Calculated properties

## chalcopyrite ZnGeAs₂, Al_{Ge}, in the growth that favours it most
r2SCAN with HSE06 band edges results
formation energy in the 0 charge state with the Fermi level at the valence band maximum: 0.40 eV
formation energy in the -1 charge state with the Fermi level at the valence band maximum: 0.41 eV